DFT results

orthorhombic Mo1 N2 Ti3 (space group No. 44)
functional: PET-OMAD-S (machine-learned potential)
unit-cell volume: 144.8 Å³
number of formula units Z: 2
volume per atom: 12.07 Å³

cubic Al1 In1 P2 (space group No. 216)
functional: PBE+D3(BJ)
unit-cell volume: 1479 Å³
number of formula units Z: 16
volume per atom: 23.11 Å³

Sn2SiGeS4Se4 (space group P-1)
functional: r2SCAN+D3(BJ)
unit-cell volume: 275.7 Å³
number of atoms in the cell: 12

orthorhombic B1 C5 La1 (space group No. 38)
functional: DFT (r2SCAN)
unit-cell volume (Z = 2): 154.0 Å³
volume per atom: 11.00 Å³

tetragonal Au1 Ca2 Ga1 Se4 (space group No. 121)
functional: DFT-PBEsol
unit-cell volume (16 atoms): 464.3 Å³
volume per atom: 29.02 Å³

Sr2Sn (space group Pnma)
functional: HSEsol
unit-cell volume (12 atoms): 444.2 Å³

rhombohedral C3 Ga4 (space group No. 166)
functional: DFT-PBEsol
unit-cell volume (hexagonal axes): 257.3 Å³
number of atoms in the cell: 21

tetragonal Al1 Ir1 Rh1 Ti1 (space group No. 119)
functional: DFT (r2SCAN)
unit-cell volume: 113.0 Å³
number of atoms in the cell: 8

hexagonal Ag1 S8 Ta1 W3 (space group No. 194)
functional: DFT (r2SCAN)
unit-cell volume (Z = 2): 508.0 Å³

hexagonal Ag1 Na1 S1 (space group No. 194)
functional: PET-OMAD-S (machine-learned potential)
unit-cell volume (6 atoms): 120.1 Å³

α-tungsten monoboride (space group No. 141)
functional: r2SCANh
unit-cell volume (Z = 8): 164.5 Å³
volume per atom: 10.28 Å³

monoclinic Ni2 Pt6 Ta1 (space group No. 12)
functional: EAM (force field)
unit-cell volume: 256.4 Å³
number of atoms in the cell: 18
volume per atom: 14.24 Å³

tetragonal Co2 Pd1 Ru1 Si8 (space group No. 123)
functional: RPBE
unit-cell volume (Z = 1): 175.0 Å³

tetragonal Ge5 O1 Se4 (space group No. 139)
functional: SevenNet-l3i5 (machine-learned potential)
unit-cell volume (20 atoms): 434.1 Å³

orthorhombic Hf1 Mg2 N4 Zr1 (space group No. 74)
functional: DFT (r2SCAN)
unit-cell volume: 363.8 Å³
number of atoms in the cell: 32

rhombohedral Ag6 Ga1 In1 (space group No. 148)
functional: DFT (r2SCAN)
unit-cell volume (hexagonal axes): 440.9 Å³
number of formula units Z: 3
volume per atom: 18.37 Å³

tetragonal Ag1 Al5 Cu4 (space group No. 123)
functional: PET-OMat-S (machine-learned potential)
unit-cell volume: 140.2 Å³
number of formula units Z: 1
volume per atom: 14.02 Å³

Ir3Rh3Al2 (space group Pmmm)
functional: DFT-PBEsol
unit-cell volume (8 atoms): 109.8 Å³

Na2NiInF7 (space group Pnma)
functional: r2SCAN+U
unit-cell volume (Z = 4): 558.8 Å³

monoclinic Ba1 Cu1 Sn1 (space group No. 12)
functional: DFT (r2SCAN)
unit-cell volume (Z = 4): 358.8 Å³
volume per atom: 29.90 Å³

orthorhombic S1 Sc2 Si1 (space group No. 63)
functional: r2SCAN+rVV10
unit-cell volume (Z = 4): 284.2 Å³

Zr4NiSn (space group P4/mcc)
functional: DFT (r2SCAN)
unit-cell volume: 250.6 Å³
number of atoms in the cell: 12

hexagonal lithium iodate (space group No. 173)
functional: DFT (r2SCAN)
unit-cell volume (Z = 2): 133.6 Å³

tetragonal In1 Ru3 Ta8 (space group No. 123)
functional: BEEF-vdW
unit-cell volume (Z = 1): 211.7 Å³